## Zn3Ni12Cr (space group P4/mmm)
r²SCAN results
remark: metallic, and in good metals electrons carry most of the heat
bulk modulus divided by modulus of rigidity: 2.19
longitudinal wave speed c_L: 5.88 km s⁻¹
sound velocity v_T (shear mode): 3.13 km s⁻¹
average speed of sound: 3.50 km s⁻¹
θ_D: 469 K
κ_min: 1.4 W/(m K)

## Zr4Co7Ga6 (space group Im-3m)
r²SCAN results
G-modulus: 75.2 GPa
elastic modulus: 191 GPa
Poisson's ratio ν: 0.27
ρ_calc: 7.98 g/cm^3
bulk modulus B: 138 GPa
universal anisotropy index (5G_V/G_R + K_V/K_R − 6): 0.34

## C16H24Mn2N2O10 (space group P-1)
r2SCAN+rVV10 results
principal EFG component V_zz at the N site: -7.85 ×10²¹ V/m²
EFG asymmetry parameter η at the N site: 0.06
magnitude of the N quadrupole coupling constant: 3.88 MHz
highest nuclear quadrupole resonance frequency of nitrogen: 2.97 MHz
principal EFG component V_zz at the Mn site: 5.88 ×10²¹ V/m²
EFG asymmetry parameter η at the Mn site: 0.08

## Co2WTiNaAs3 (space group P3m1)
r²SCAN results
average volume per atom: 17 Å3/atom

## CdMg3I8 (space group R-3m)
r2SCAN+rVV10 results
energy above the convex hull: 3 meV per atom
E_coh: 2.62 eV per atom
ρ_calc: 4.77 g/cm^3
formation enthalpy with spin-orbit coupling: -1.074 eV per atom

## Ti3Ac2Cs2O10 (space group I4/mmm)
HSE results
calculated minimum direct band gap: 3.52 eV
calculated fundamental gap including spin–orbit effects: 3.40 eV
calculated smallest same-k valence-to-conduction gap with SOC: 3.40 eV

## ZnSe(100)/InGaAs2(001) [zincblende (100)] heterojunction, lattice match 3
r2SCAN+rVV10 with dielectric-dependent hybrid r2SCAN band edges results
remark: not checked against measurements
valence band step from the substrate to the film: -0.79 eV
conduction band step from the substrate to the film: 1.37 eV

## CsBBr3 (space group Pnnm)
r2SCAN+rVV10 results
energy above the convex hull: 5 meV per atom
E_coh: 3.50 eV per atom
ρ_calc: 4.20 g/cm^3

## wurtzite-stannite copper cadmium germanium sulfide
r²SCAN results
energy above the convex hull: 0.0 meV per atom
E_coh: 3.59 eV per atom
ρ_calc: 4.62 g/cm^3
experiment: density = 4.6067 g/cm³ (orthorhombic, X-ray density)

## CdSnSbAs (space group I212121)
r2SCAN+SOC results
remark: The undoped crystal's own electrons and holes change the coefficient by 10 μV/K or more up to 10¹⁹ per cm³ at 300 K, up to 10¹⁹ at 600 K and up to 10²⁰ at 900 K, and the second set's often at heavier doping and lower temperature too. Those values, of which some even have their sign reversed, hang on the gap, and on giving electrons and holes the same relaxation time. r2SCAN usually makes a gap too narrow. HSE06 gives these bands a gap of 0.01 eV
Seebeck coefficient S_a of the undoped material at 300 K: -61 μV K⁻¹
Seebeck coefficient S_a of the undoped material at 600 K: -70 μV K⁻¹
Seebeck coefficient S_a of the undoped material at 900 K: -82 μV K⁻¹
intrinsic Seebeck coefficient along the b axis at 300 K: -57 μV K⁻¹
intrinsic Seebeck coefficient along the b axis at 600 K: -70 μV K⁻¹
intrinsic Seebeck coefficient along the b axis at 900 K: -84 μV K⁻¹

## carlfriesite (CaTe3O8), interstitial H (H(i))
r2SCAN with HSE06 band edges results
remark: further charges may be stable
trap level E_t − E_v (1-/1+): 2.65 eV
trap depth E_c − E_t (1-/1+): 1.05 eV

## MoO3/PtO2 vdW heterojunction
r2SCAN+rVV10 results
E_b: 10.15 meV/Å^2